BaAgNbSe4 [P2_1/m] was studied in r2SCAN+rVV10, where its field gradient Vzz (Ag) equals -7.04 ×10²¹ V/m², its field gradient's asymmetry (Ag) equals 0.48, its field gradient Vzz (Ba) equals -6.61 ×10²¹ V/m², its field gradient's asymmetry (Ba) equals 0.54, its quadrupole coupling size (Ba) equals 37.7 MHz and its highest NQR line (Ba) equals 19.8 MHz.
Within r2SCAN+U+rVV10, FrCoCl3 [P6_3/mmc] is found to have a field gradient Vzz (Fr) of 8.25 ×10²¹ V/m², a field gradient's asymmetry (Fr) of 0.00, a field gradient Vzz (Co) of 8.47 ×10²¹ V/m², a field gradient's asymmetry (Co) of 0.00, a quadrupole coupling size (Co) of 86.0 MHz and a highest NQR line (Co) of 18.4 MHz.
Within DFT (r2SCAN), Sr2CdZn4Sn3 [P-4m2] is found to have a field gradient Vzz (Sr) of 2.18 ×10²¹ V/m², a field gradient's asymmetry (Sr) of 0.78, a quadrupole coupling size (Sr) of 16.1 MHz, a highest NQR line (Sr) of 2.55 MHz, a field gradient Vzz (Cd) of -8.70 ×10²¹ V/m² and a field gradient's asymmetry (Cd) of 0.00.
Within DFT (r2SCAN), BaCuGa3 [Cmcm] is found to have a field gradient Vzz (Ba) of 3.56 ×10²¹ V/m², a field gradient's asymmetry (Ba) of 0.30, a quadrupole coupling size (Ba) of 20.3 MHz, a highest NQR line (Ba) of 10.3 MHz, a field gradient Vzz (Cu) of 2.30 ×10²¹ V/m² and a field gradient's asymmetry (Cu) of 0.25.
Within r2SCAN+rVV10, C14H12CdN4OS2 [C2/c] is found to have a field gradient Vzz (Cd) of 8.88 ×10²¹ V/m², a field gradient's asymmetry (Cd) of 0.40, a field gradient Vzz (O) of 18.0 ×10²¹ V/m², a field gradient's asymmetry (O) of 0.92, a quadrupole coupling size (O) of 11.1 MHz and a highest NQR line (O) of 2.98 MHz.
Within DFT (r2SCAN), Nb4Pt5Sn5 [I-4] is found to have a field gradient Vzz (Nb) of 1.32 ×10²¹ V/m², a field gradient's asymmetry (Nb) of 0.22, a quadrupole coupling size (Nb) of 10.2 MHz and a highest NQR line (Nb) of 1.70 MHz.
Mg2Ga2Se5 [P-3m1] was studied in r2SCAN+rVV10, where its field gradient Vzz (Mg) equals 0.016 ×10²¹ V/m², its field gradient's asymmetry (Mg) equals 0.00, its quadrupole coupling size (Mg) equals 0.078 MHz, its highest NQR line (Mg) equals 0.023 MHz, its field gradient Vzz (Ga) equals -6.21 ×10²¹ V/m² and its field gradient's asymmetry (Ga) equals 0.00.
La3FeWO6S3 [P6_3/m] was studied in DFT (r2SCAN), where its field gradient Vzz (S) equals -5.03 ×10²¹ V/m², its field gradient's asymmetry (S) equals 0.96, its quadrupole coupling size (S) equals 8.44 MHz and its highest NQR line (S) equals 4.83 MHz.